Q: What does r²SCAN give for the sodium hydride NaH (P6_3/mmc)?
A: The formation enthalpy is -0.27 eV/atom.
Experimentally, NaH (rock-salt, Fm-3m) has a formation enthalpy of -0.292 eV/atom (298 K).

Q: What does r2SCAN+U give for the lithium beryllium molybdenum oxide LiBe2MoO4 (P2/c)?
A: The ρ is 4.60 g cm⁻³ and the decomposition energy (negative if stable) is 121 meV/atom.

Task: estimate the HSE result for Hg2CdP2 (I212121).
Answer: calculated lowest direct bandgap 3.26 eV and ρ 3.00 g cm⁻³

Q: What does GGA-PBEsol give for Al3P2As (I-4m2) (on the lattice of Ga3P2As)?
A: The hole effective mass (harmonic mean over directions) is 0.310 m₀.